First-principles data

r2SCAN meta-GGA gives AlB2-type DyGa2 a bulk elastic modulus of 84 GPa.
r2SCAN meta-GGA gives YIn3S6 in #11 (at 300 K) a κL along a of 1.5 W/(m K), a lattice contribution to the b-axis thermal conductivity of 2.1 W/(m K) and a lattice thermal conductivity along the c axis of 1.1 W/(m K).
r²SCAN with HSE06 band edges gives an aluminum-on-zinc substitution (Al_Zn) in LaZn3As3 in #62 (site 4c at 0.05 0.25 0.77, in the growth that favours it most) (remark: further charges may be stable) a defect formation energy at the valence band maximum (q = +1) of 0.00 eV and a defect formation energy at the valence band maximum (q = 0) of 0.44 eV.
HSE06+SOC predicts that positive charge carriers (holes) in LiBaP in #194 has a Seebeck coefficient S at T = 900 K and doping concentration 1e+18 cm⁻³ of 654 μV K⁻¹, a Seebeck coefficient S at T = 900 K and doping concentration 1e+19 cm⁻³ of 457 μV K⁻¹, a Seebeck coefficient S at T = 900 K and doping concentration 1e+20 cm⁻³ of 269 μV K⁻¹ and a Seebeck coefficient S at T = 900 K and doping concentration 1e+21 cm⁻³ of 126 μV K⁻¹.
r2SCAN meta-GGA gives NbV2Fe3 in #123 a number of 4d electrons per niobium atom in filled states of 4.4, an EF-referenced center of mass of the occupied Nb 4d partial DOS of -2.40 eV, a number of 3d electrons per vanadium atom in filled states of 3.9, an EF-referenced center of mass of the occupied V 3d partial DOS of -2.41 eV, a number of 3d electrons per iron atom in filled states of 6.7 and an EF-referenced center of mass of the occupied Fe 3d partial DOS of -2.76 eV.
HSE06 hybrid DFT predicts that the germanium-magnesium pair (Ge_C–Mg_C) in cubic diamond (C) has a net spin moment at charge +1 of 1 μB, a net spin moment at charge 0 of 0 μB, a net spin moment at charge -1 of 1 μB and a net spin moment at charge -2 of 0 μB.
r²SCAN+rVV10 predicts that C8H16FeN4Na2O4S2 in #14 has a ⟨q_Bader⟩(S) of 1.30 e.
r2SCAN meta-GGA gives BaY4Au5 in #123 a calculated band gap with SOC of 0.00 eV.
r2SCAN meta-GGA gives ordered Hf0.5Zr1.5Sb in #115 a bulk elastic modulus of 117 GPa.
r2SCAN meta-GGA gives Mn3Zn2Ga2 in #12 a mean atomic volume of 14.3 Å³/atom.
r2SCAN meta-GGA predicts that Ti2Se (001) in #12 (9.1 Å film) has a specific surface energy of 0.67 J/m^2.
r²SCAN+rVV10 predicts that a film of F-43m AlP(100) on I-42m Cu2ZnSiTe4(001) has a W_sep of 0.735 J/m^2, a shortest film–substrate distance of 2.19 Å and an interfacial dipole shift of 0.249 eV.